Task: estimate the r2SCAN+rVV10 result for Ti₈C₅(0001) on an AlN(0001)A substrate, coincidence cell 2 (remark: this method failed a lab check: work of separation).
Answer: ideal work of separation (W_sep) 4.52 J m⁻²

Q: What does DFT (r2SCAN) give for monoclinic RuNi₆V₂ (C2/m)?
A: The modulus of the ruthenium nuclear quadrupole coupling e²Qq/h is 116 MHz and the highest Ru NQR frequency is 34.7 MHz.

Task: estimate the DFT (r2SCAN) result for La2CuRhO6 (P21/m).
Answer: formation energy per atom -2.33 eV/atom

Q: What does r2SCAN+rVV10 give for tetragonal In₂Ba₄Te₂Se₅ (P4/mbm)?
A: The aa component of the lattice thermal conductivity tensor at 300 K (BTE with r2SCAN force constants) is 1.02 W/(m K), the lattice thermal conductivity along the b axis at 300 K (BTE, r2SCAN) is 1.02 W/(m K), the c-axis lattice thermal conductivity at 300 K from the Boltzmann transport equation with r2SCAN is 1.00 W/(m K), the phonon mean-free-path at a normalised accumulated thermal conductivity of 0.5 at 300 K (Peierls–Boltzmann equation, r²SCAN) is 19.6 nm, the isotropic average of the lattice thermal conductivity tensor at 300 K without isotopic disorder (phonon Boltzmann equation, r2SCAN meta-GGA) is 1.02 W/(m K) and the four-phonon scattering fraction for heat-carrying modes at 300 K from the Boltzmann transport equation with r2SCAN is 9.0 %.